gallium(III) telluride (space group Cc), gallium vacancy (V(Ga)), site at 0 0.09 0, multiplicity 4, Wyckoff letter a
functional: r2SCAN+rVV10 with HSE06 band edges
(0/1-) defect level above the top of the valence band: 0.03 eV
(0/1-) defect level below the bottom of the conduction band: 1.32 eV
(1-/3-) defect level above the top of the valence band: 0.93 eV
(1-/3-) defect level below the bottom of the conduction band: 0.42 eV

Au3 O6 Sc1 (space group P1̄), electrons
functional: HSE06 with spin–orbit coupling
(S²σ/τ)_max at T = 300 K: 25 ×10¹⁰ W/(m K² s)
(S²σ/τ)_max at T = 600 K: 46 ×10¹⁰ W/(m K² s)
(S²σ/τ)_max at T = 900 K: 60 ×10¹⁰ W/(m K² s)

Gd3 O6 Sc1 (space group Cmc2₁)
functional: r2SCAN
average on-site force constant of Gd: 227 N/m
average on-site force constant of Sc: 302 N/m
average on-site force constant of O: 160 N/m

zinc telluride (space group F4̄3m), (001) biaxial strain, ε = -1%
functional: bond-order (force field)
strain energy per atom: 1.188 meV atom⁻¹
mean in-plane stress σ_∥ (positive = tensile): -0.704 GPa